Computed values

Formula  Symmetry  Functional  Spin polarisation of current [%]
Ce2AmO6  P-3m1  r²SCAN  100